Crystal & Symmetry & Case & Method & Remark & Surface electron affinity [eV] \\
\hline
KPr(SO4)2(0 1 0) slab & P-1 & top layer O, then O and K, from the bulk band edges & hybrid DFT (HSE06) & 4f levels left out & 0.96 \\
Cs3B6H12Se4Br & P63mc & (11-20) surface, ending in Cs over 2 H and B2H2Se, from the bulk band edges & hybrid DFT (HSE06) & - & -0.18 \\
Rb2B12H12(1 1 0) slab & Fm-3 & top layer H (out of B2H3), then 2 H, B, B2H2 (out of B2H3) and B2H, from the bulk band edges & DFT (r2SCAN) & - & 1.57 \\
fluorite-type RaF2(3 1 1) slab & - & 9.5 Å thin film & HISS & - & 0.98 \\